With DFT (PBEsol), we obtain for LiMgPdSn (space group F-43m) a lowest optical-branch frequency at the BZ center (negative for an imaginary mode) of 129.8 cm-1, an average linear CTE at room temperature of 17.24 ppm/K, a mean Gruneisen parameter ⟨γ⟩ (300 K) of 1.875, a heat capacity Cp at room temperature of 94.76 J/(mol K) and a S at 298.15 K of 128.52 J/(mol K).